Calculated properties

MgZr2Mo [P4/mmm], neutral molybdenum-on-magnesium antisite defect, simulation box of 32 atoms / r2SCAN / mean outward NN displacement Δr around the defect -0.058 angstrom / largest atomic shift in the host crystal 0.127 angstrom
Hf4S3Se3Te2 [P1], neutral tellurium-on-selenium antisite defect (site 2 of 3), simulation box of 24 atoms / r2SCAN+D3(BJ) / mean outward NN displacement Δr around the defect 0.042 angstrom / largest atomic shift in the host crystal 0.056 angstrom
Ta7Ir [Pm-3], neutral iridium-on-tantalum antisite defect (12-fold site), simulation box of 32 atoms / r2SCAN / mean outward NN displacement Δr around the defect -0.022 angstrom / largest atomic shift in the host crystal 0.029 angstrom
CsRbAg2ZrTe4 [P2], neutral silver-on-zirconium antisite defect, simulation box of 36 atoms / r2SCAN / mean outward NN displacement Δr around the defect 0.025 angstrom / largest atomic shift in the host crystal 0.155 angstrom
Y5NiPb3 [P63/mcm], neutral lead-on-yttrium antisite defect (8-fold site), simulation box of 36 atoms / r2SCAN / mean outward NN displacement Δr around the defect 0.034 angstrom / largest atomic shift in the host crystal 0.132 angstrom
CsNaSe [P4/nmm], neutral vacant sodium site, simulation box of 24 atoms / r2SCAN / mean outward NN displacement Δr around the defect 0.133 angstrom / largest atomic shift in the host crystal 0.171 angstrom
Cd2Zn4S3Se3 [Pmm2], neutral vacant cadmium site (next to 2 S and 2 Se), simulation box of 24 atoms / r2SCAN / mean outward NN displacement Δr around the defect -0.139 angstrom / largest atomic shift in the host crystal 0.150 angstrom
InGa3Te2Se2 [P3m1], neutral In-on-Se antisite (site 3 of 4), 48-atom cell / r2SCAN+D3(BJ) / mean outward NN displacement Δr around the defect 0.174 angstrom / largest atomic shift in the host crystal 0.221 angstrom
La2PoH4 [R-3m], neutral vacant hydrogen site (6-fold site), simulation box of 49 atoms / r2SCAN / mean outward NN displacement Δr around the defect -0.005 angstrom / largest atomic shift in the host crystal 0.056 angstrom
monoclinic V6C5 [C2/m], neutral vacant vanadium site (site 2 of 2), simulation box of 33 atoms / r2SCAN / mean outward NN displacement Δr around the defect 0.013 angstrom / largest atomic shift in the host crystal 0.078 angstrom
VFe14Ir [Cmmm], neutral vacant iron site (site 3 of 6), simulation box of 32 atoms / r2SCAN (remark: doubtful) / mean outward NN displacement Δr around the defect -0.061 angstrom / largest atomic shift in the host crystal 0.071 angstrom
SnPt3S4Se4 [Cm], neutral Pt vacancy (next to 3 S and 3 Se), 36-atom cell / rVV10 (remark: doubtful: the cell, or its vacuum, may be too small for this result) / mean outward NN displacement Δr around the defect 0.018 angstrom / largest atomic shift in the host crystal 0.658 angstrom
Ag2SnSb [P21/m], neutral tin-on-silver antisite defect (site 1 of 2), simulation box of 32 atoms / r2SCAN / mean outward NN displacement Δr around the defect 0.133 angstrom / largest atomic shift in the host crystal 0.308 angstrom
MoNi14Ga [P4/mmm], neutral Ni vacancy (site 2 of 5), 32-atom cell / r2SCAN / mean outward NN displacement Δr around the defect -0.023 angstrom / largest atomic shift in the host crystal 0.045 angstrom
BaPt2Al2 [P4/nmm], neutral Al-on-Pt antisite (5-fold site), 30-atom cell / r2SCAN / mean outward NN displacement Δr around the defect 0.168 angstrom / largest atomic shift in the host crystal 0.233 angstrom
Hf2SnGeO8 [C2/m], neutral Hf vacancy, 36-atom cell / r2SCAN / mean outward NN displacement Δr around the defect 0.109 angstrom / largest atomic shift in the host crystal 0.390 angstrom
In7As3Sb4 [Cm], neutral vacant indium site (site 4 of 7), simulation box of 42 atoms / r2SCAN / mean outward NN displacement Δr around the defect -0.460 angstrom / largest atomic shift in the host crystal 0.480 angstrom
Sc3GaAl2N6 [P-3m1], neutral Al-on-Ga antisite, 48-atom cell / r2SCAN / mean outward NN displacement Δr around the defect -0.039 angstrom / largest atomic shift in the host crystal 0.039 angstrom
RuCu8Al3 [P3m1], neutral Al vacancy (next to 5 Cu and 3 Ru), 48-atom cell / r2SCAN / mean outward NN displacement Δr around the defect -0.311 angstrom / largest atomic shift in the host crystal 2.049 angstrom
CrSnO2 [P63/mmc], neutral Sn vacancy, 32-atom cell / r2SCAN / mean outward NN displacement Δr around the defect 0.090 angstrom / largest atomic shift in the host crystal 0.090 angstrom
Zr4IrGa [P4/mcc], neutral Zr-on-Ga antisite, 24-atom cell / r2SCAN / mean outward NN displacement Δr around the defect 0.059 angstrom / largest atomic shift in the host crystal 0.073 angstrom
HfTaC2 [R-3m], neutral Ta vacancy, 28-atom cell / r2SCAN / mean outward NN displacement Δr around the defect 0.105 angstrom / largest atomic shift in the host crystal 0.115 angstrom
SrRhGeSi2 [I4mm], neutral vacant strontium site, simulation box of 25 atoms / r2SCAN / mean outward NN displacement Δr around the defect -0.083 angstrom / largest atomic shift in the host crystal 0.180 angstrom
YCo2Zn [R3m], neutral zinc-on-cobalt antisite defect (site 1 of 2), simulation box of 32 atoms / r2SCAN / mean outward NN displacement Δr around the defect 0.025 angstrom / largest atomic shift in the host crystal 0.093 angstrom